Sr3Ag in Pm-3m / PBEsol / average DOS within approximately ±0.4 eV of the Fermi level 0.987 states/eV per atom / highest Γ-point phonon frequency of the simulation cell 141.7 1/cm
Ga4Al2N3As3 in P3m1, In(Ga) center (site 3 of 4), 1 in 12 / PBEsol / average DOS within approximately ±0.4 eV of the Fermi level 0.101 states/eV per atom
Al / PBE / average DOS within approximately ±0.4 eV of the Fermi level 0.417 states/eV per atom
HfIr3Rh3As4 in Amm2, -1% biaxial strain in the (100) plane / r2SCAN / average DOS within approximately ±0.4 eV of the Fermi level 0.470 states/eV per atom
MoWCo4 in F-43m / PBEsol / average DOS within approximately ±0.4 eV of the Fermi level 1.573 states/eV per atom / spin polarisation near the Fermi level -11.11 % / maximum local spin moment 0.360 μB
HfTi3C3N in R3m, Nb(Ti) center (site 2 of 3), 1 in 12 / PBE / average DOS within approximately ±0.4 eV of the Fermi level 0.214 states/eV per atom
ullmannite-type PdSbS in P213 / r2SCAN+SOC / average DOS within approximately ±0.4 eV of the Fermi level 0.386 states/eV per atom
Co3SiGe in P-6m2, 1 + 1 superlattice / PBEsol / average DOS within approximately ±0.4 eV of the Fermi level 0.996 states/eV per atom / spin polarisation near the Fermi level -34.20 % / maximum local spin moment 0.752 μB
Hf3Sn3O2 in P-62m / PBEsol / average DOS within approximately ±0.4 eV of the Fermi level 0.553 states/eV per atom
TaO2 in Pa-3 / rev-vdW-DF2 / average DOS within approximately ±0.4 eV of the Fermi level 0.707 states/eV per atom
InSbTe3 in R3m, neutral Sb(i) center, 35-atom cell / PBE+D3(BJ) / average DOS within approximately ±0.4 eV of the Fermi level 0.329 states/eV per atom
Ba3Al3Si2Ge in R32 / revPBE+D3(BJ) / average DOS within approximately ±0.4 eV of the Fermi level 0.522 states/eV per atom
B2 RhAl in Pm-3m / revPBE / average DOS within approximately ±0.4 eV of the Fermi level 0.308 states/eV per atom
Cd3Pb in Pm-3m / PBEsol (remark: doubtful) / average DOS within approximately ±0.4 eV of the Fermi level 0.403 states/eV per atom
BaSrPd4As4 in Cmmm / PBE / average DOS within approximately ±0.4 eV of the Fermi level 0.443 states/eV per atom
purple plague (AuAl2) / PBEsol / average DOS within approximately ±0.4 eV of the Fermi level 0.298 states/eV per atom / direction-averaged Drude plasma frequency 7.606 eV / ⟨ρλ⟩ (orientational average) 10.15 10⁻¹⁶ Ω m²
VMoSTe3 in P3m1 / r2SCAN+rVV10 / average DOS within approximately ±0.4 eV of the Fermi level 0.196 states/eV per atom / spin polarisation near the Fermi level -1.75 % / maximum local spin moment 1.173 μB
Ag3Cu3Sn2 in Pmm2, neutral V(Sn) center (site 2 of 2), under -0.75% of biaxial strain in the (100) plane (on the ordered crystal's own axes), 32-atom cell / r2SCAN / average DOS within approximately ±0.4 eV of the Fermi level 0.268 states/eV per atom
rock-salt ZrC / PBE / average DOS within approximately ±0.4 eV of the Fermi level 0.161 states/eV per atom
fcc Ti / LAK / average DOS within approximately ±0.4 eV of the Fermi level 1.484 states/eV per atom
NiAs in Cmc21 / revPBE (remark: doubtful) / average DOS within approximately ±0.4 eV of the Fermi level 0.635 states/eV per atom / ΔE relative to P63/mmc -2.14 meV/atom
K3Li in Fm-3m / LDA / average DOS within approximately ±0.4 eV of the Fermi level 0.658 states/eV per atom / mixing enthalpy (reference states: K and Li, both in space group Im-3m) 94.59 meV/atom
TaSiC2 in P3m1 / r2SCAN / average DOS within approximately ±0.4 eV of the Fermi level 0.279 states/eV per atom
Ag9InSnBi in P3m1, +2% biaxial strain in the (0001) plane / PBEsol / average DOS within approximately ±0.4 eV of the Fermi level 0.342 states/eV per atom
NbO2, neutral V(Nb) center in a sheet, under +1% of biaxial strain in its plane, 36-atom cell / r2SCAN (remark: doubtful) / average DOS within approximately ±0.4 eV of the Fermi level 0.156 states/eV per atom
Ca4InBi in P4mm / WC (remark: doubtful) / average DOS within approximately ±0.4 eV of the Fermi level 0.686 states/eV per atom
B2 IrAl / LAK (remark: doubtful) / average DOS within approximately ±0.4 eV of the Fermi level 0.215 states/eV per atom
ZrNi5 in F-43m / PBE (remark: doubtful) / average DOS within approximately ±0.4 eV of the Fermi level 1.166 states/eV per atom
RuOsAl2 in P4/mmm / LDA / average DOS within approximately ±0.4 eV of the Fermi level 0.685 states/eV per atom / energy of mixing ΔE_mix (reference states: OsAl and RuAl, both in space group Pm-3m) 2.804 meV/atom
Sn4Sb3As in Pm-3m / PBE (remark: doubtful) / average DOS within approximately ±0.4 eV of the Fermi level 0.479 states/eV per atom
Ti2CN in R-3m, neutral V(Ti) center (next to 6 C), 32-atom cell / AM05 / average DOS within approximately ±0.4 eV of the Fermi level 0.284 states/eV per atom
CsCl-type TaMo, 1 + 1 superlattice / PBEsol / average DOS within approximately ±0.4 eV of the Fermi level 0.657 states/eV per atom / direction-averaged Drude plasma frequency 8.186 eV / ⟨ρλ⟩ (orientational average) 6.680 10⁻¹⁶ Ω m²